Calculated properties

Ca$_{3}$GeO$_{6}$ (space group Pnma, No. 62) | r2SCAN+rVV10 | formation energy -2.63 eV/atom
NbTa$_{3}$Hf$_{2}$N$_{6}$ (space group P$\bar{6}$m2, No. 187) | GGA-PBEsol | formation energy -1.44 eV/atom
Na2Pb2USe6 (space group C2/m) | r2SCAN+rVV10 | formation energy -1.03 eV/atom
Ba7Cu3 (space group P63mc) | r²SCAN | formation energy 0.05 eV/atom